* K3Ga2Sb2 (Immm): r2SCAN+rVV10 VLT (10 nm film) 49 %, spectral width of the indefinite-permittivity range 0.43 eV, average interband ε₂ between 800 and 2500 nm 1.4
* Ba<sub>2</sub>SrAg<sub>6</sub> (P6/mmm, hexagonal): r2SCAN VLT (10 nm film) 40 %, spectral width of the indefinite-permittivity range 0.00 eV, average interband ε₂ between 800 and 2500 nm 21
* SrTe3 (P4/mmm): r2SCAN+rVV10 VLT (10 nm film) 76 %, spectral width of the indefinite-permittivity range 0.00 eV, average interband ε₂ between 800 and 2500 nm 0.70
* CuGeSe<sub>3</sub> (P2<sub>1</sub>/m, monoclinic): r2SCAN+rVV10 VLT (10 nm film) 56 %, spectral width of the indefinite-permittivity range 0.74 eV, average interband ε₂ between 800 and 2500 nm 2.5
* NaMo<sub>3</sub>S<sub>3</sub> (P6<sub>3</sub>/m, hexagonal): r2SCAN VLT (10 nm film) 40 %, spectral width of the indefinite-permittivity range 0.49 eV, average interband ε₂ between 800 and 2500 nm 0.31
* La<sub>5</sub>Ga<sub>4</sub>Al (P4/mmm, tetragonal): r2SCAN VLT (10 nm film) 17 %, spectral width of the indefinite-permittivity range 0.00 eV, average interband ε₂ between 800 and 2500 nm 38
* CsCd<sub>2</sub>F<sub>6</sub> (P-31m, trigonal): r2SCAN VLT (10 nm film) 92 %, spectral width of the indefinite-permittivity range 0.22 eV, average interband ε₂ between 800 and 2500 nm 2.3
* Dy3Sc2S7 (C2/m): r2SCAN VLT (10 nm film) 87 %, spectral width of the indefinite-permittivity range 0.68 eV, average interband ε₂ between 800 and 2500 nm 3.9
* Y<sub>4</sub>N<sub>3</sub>S (R-3m, rhombohedral): r2SCAN VLT (10 nm film) 94 %, spectral width of the indefinite-permittivity range 0.16 eV, average interband ε₂ between 800 and 2500 nm 12
* SrAg<sub>3</sub>Ga (I4mm, tetragonal): r2SCAN VLT (10 nm film) 36 %, spectral width of the indefinite-permittivity range 0.00 eV, average interband ε₂ between 800 and 2500 nm 36
* Ca6PdAg (I4/mmm): r2SCAN VLT (10 nm film) 61 %, spectral width of the indefinite-permittivity range 0.00 eV, average interband ε₂ between 800 and 2500 nm 26
* Mg3Ir3Zn2B (P-62m): r2SCAN VLT (10 nm film) 28 %, spectral width of the indefinite-permittivity range 0.00 eV, average interband ε₂ between 800 and 2500 nm 23
* Mg2Sb (I4/mmm): r2SCAN VLT (10 nm film) 25 %, spectral width of the indefinite-permittivity range 0.06 eV, average interband ε₂ between 800 and 2500 nm 6.4
* K<sub>3</sub>Ag<sub>2</sub>F<sub>7</sub> (Ccce, orthorhombic): r2SCAN VLT (10 nm film) 96 %, spectral width of the indefinite-permittivity range 0.28 eV, average interband ε₂ between 800 and 2500 nm 7.3
* Sr<sub>2</sub>AgZn (P2<sub>1</sub>/m, monoclinic): r2SCAN VLT (10 nm film) 49 %, spectral width of the indefinite-permittivity range 0.00 eV, average interband ε₂ between 800 and 2500 nm 34